First-principles data

CrFeTa2 [P4/mmm]; r²SCAN; density: 13.49 g/cm³; mean nearest-neighbor separation: 2.657 Å; cell parameter a: 3.073 Å; average distance from the Fe site to its 8 nearest neighbors: 2.656 Å
a-Ga0.26Ge0.4Se0.34; r2SCAN+rVV10 (remark: a learned potential made the glass); density: 4.99 g/cm³
Ti0.54Zr0.46 metallic glass; r²SCAN (remark: a learned potential made the glass); density: 5.604 g/cm³; mean coordination: 12.08; avg. bond length: 3.039 Å; formation energy per atom (E_form): 0.136 eV/atom
Sb2Te3Zn4 [P21212]; r2SCAN+rVV10; density: 5.54 g/cm³; formation energy ΔE_cp relative to the most competing phases: 35 meV per atom; E_coh per atom: 2.54 eV/atom